Computed values

According to our DFT code (r2SCAN, Freysoldt), Sn in Al26Ga19In3N48 has a (+/−) depth of -0.295 eV, a correlation energy U of 0.669 eV and an optical ionisation energy of 1.16 eV.

According to VASP (PBEsol, Makov-Payne), Sn-doped Al20Ga28N48 under +1% strain has a (+/−) depth of -0.472 eV, a correlation energy U of 1.02 eV and an optical ionisation energy of 0.751 eV.